First-principles data

r²SCAN predicts that ReIrAl3 [P4/mmm] (remark: the magnetic order is undecided) has a magnetic moment per formula unit of 0.43 μB.

LDA gives ZrMnCoPb [F-43m] (remark: not the ground state; doubtful: the cells may be in different spin or electronic states, so their differences needn't come from the stated change) a magnetic moment per formula unit of 3.41 μB.

r²SCAN gives Ta3C2 [R3m] a magnetic moment per formula unit of 0.00 μB.

GGA-PBEsol gives RuCo4Ga3 [P4/mmm] (remark: another spin order may be lower) a magnetic moment per formula unit of 1.01 μB.